formula & symmetry & functional & result \\
\hline
In3GaAl4P6As2 & Pm & PET-OMat-S+D3(BJ) (machine-learned potential) & volume of the unit cell 363.8 Å³; number of formula units Z 1 \\
MnO$_{4}$Ta & P2/c, No. 13 & HSE06 hybrid DFT & volume of the unit cell 130.3 Å³; number of formula units Z 2; volume per atom 10.86 Å³ \\
vacancy-ordered double perovskite cesium tellurium iodide & - & PW91 & unit-cell volume (Z = 4) 1708 Å³ \\
CdZnSnO4 & Pmma & MACE-MPA-0+D3(BJ) (machine-learned potential) & cell volume (Z = 2) 183.4 Å³ \\
Al$_{2}$BaHfO$_{6}$ & P4/mmm, No. 123 & MACE-MPA-0 (machine-learned potential) & conventional cell volume (10 atoms) 108.4 Å³; volume per atom 10.84 Å³ \\
Hf2ZrTiO8 & Pm & GGA-PBEsol & cell volume V 133.1 Å³; number of formula units Z 1; volume per atom 11.09 Å³ \\
N$_{2}$Sr$_{2}$Zn & I4/mmm, No. 139 & PET-MAD-S 1.6 (machine-learned potential) & cell volume V 189.2 Å³; number of formula units Z 2 \\
Co$_{3}$IrMo$_{4}$ & Pmm2, No. 25 & PET-OMat-S (machine-learned potential) & cell volume 107.9 Å³; number of formula units Z 1 \\
ReScSn$_{4}$ & I4/mcm, No. 140 & r2SCAN meta-GGA & unit-cell volume 533.0 Å³; number of atoms in the cell 24; volume per atom 22.21 Å³ \\
CaIn2P2 & R-3m & r2SCAN meta-GGA & unit cell volume (hexagonal axes, Z = 3) 373.1 Å³ \\
lithium metathiogermanate & C2/m, No. 12 & r2SCAN meta-GGA & cell volume V (Z = 4) 498.7 Å³ \\
CdTe$_{3}$Zn$_{2}$ & Cmc2$_{1}$, No. 36 & r2SCAN meta-GGA & unit cell volume 735.4 Å³; number of formula units Z 4 \\
In$_{5}$RhY & P4/mmm, No. 123 & r2SCAN meta-GGA & unit cell volume 159.6 Å³; number of formula units Z 1; volume per atom 22.80 Å³ \\
Sr2CoIn3 & P63/mmc & GGA-PBE & unit cell volume (Z = 2) 314.0 Å³; volume per atom 26.17 Å³ \\
Hf6CN2 & P-31m & r2SCAN meta-GGA & cell volume 140.2 Å³; number of atoms in the cell 9 \\
columbite-type tin dioxide & - & PET-OMat-S (machine-learned potential) & unit-cell volume (Z = 4) 148.5 Å³ \\
AsI$_{5}$La$_{2}$Li$_{2}$ & Cmmm, No. 65 & r2SCAN+rVV10 & cell volume V (20 atoms) 709.6 Å³ \\
B2 ScAg & Pm-3m & SevenNet-l3i5 (machine-learned potential) & unit cell volume (Z = 1) 40.77 Å³ \\
HgCdSTe & R3m & GGA-PBEsol & volume of the conventional unit cell (hexagonal axes) 354.5 Å³; number of formula units Z 3 \\
IrNaS$_{2}$ & R3m, No. 160 & GGA-PBEsol & cell volume V (hexagonal axes, Z = 3) 215.3 Å³ \\
S$_{2}$SeSn$_{4}$Te & Cm, No. 8 & HSE06 hybrid DFT & volume of the conventional unit cell 447.2 Å³; number of formula units Z 2 \\
Hf$_{6}$LuSc$_{2}$ & Cm, No. 8 & r2SCAN meta-GGA & unit cell volume 837.0 Å³; number of formula units Z 4 \\
Cs$_{2}$Ga$_{2}$O$_{3}$S & R$\bar{3}$m, No. 166 & LAK & unit cell volume (hexagonal axes, Z = 3) 541.3 Å³; volume per atom 22.55 Å³ \\
Fe6C3N2 & R-3m & r2SCAN meta-GGA & unit cell volume (hexagonal axes, 33 atoms) 298.7 Å³ \\
AsSSbTe & P2$_{1}$/m, No. 11 & r2SCAN+rVV10 & conventional cell volume (Z = 2) 221.3 Å³ \\
Li$_{3}$NpO$_{5}$ & C2/m, No. 12 & r2SCAN+rVV10 & unit cell volume 442.4 Å³; number of formula units Z 4 \\
Ag3Cu3Sn2 & Pm & GGA-PBEsol & unit-cell volume (Z = 1) 128.6 Å³; volume per atom 16.08 Å³ \\
Cr2Si4O11 & R3 & r2SCAN+U & volume of the unit cell (hexagonal axes) 660.4 Å³; number of atoms in the cell 51; volume per atom 12.95 Å³ \\
CuGaIrPd & F$\bar{4}$3m, No. 216 & GGA-PBEsol & cell volume V (Z = 4) 212.9 Å³ \\
MnV$_{4}$ & I4/m, No. 87 & GGA-PBEsol & volume of the unit cell (Z = 2) 122.8 Å³; volume per atom 12.29 Å³ \\
AgF$_{6}$MnNa$_{2}$ & Fm$\bar{3}$m, No. 225 & MACE-MPA-0 (machine-learned potential) & cell volume V 630.4 Å³; number of atoms in the cell 40 \\
Bi$_{2}$Ni$_{2}$SrTi & R3m, No. 160 & PET-OMat-S (machine-learned potential) & cell volume V (hexagonal axes, Z = 3) 415.2 Å³ \\